{"compound": "LuScNi2Sn", "space_group": "Pmmn", "method": "DFT-r2SCAN", "volumetric mass density [g/cm^3]": 8.48, "crystal binding energy relative to isolated atoms [eV per atom]": 4.76, "total DOS at the Fermi energy [per eV per atom]": 0.60}
{"compound": "sodium yttrium bromide", "space_group": "R3, #146", "method": "DFT-PBE", "volumetric mass density [g/cm^3]": 3.29, "energy above the convex hull of competing phases [meV atom⁻¹]": 3, "crystal binding energy relative to isolated atoms [eV per atom]": 3.29}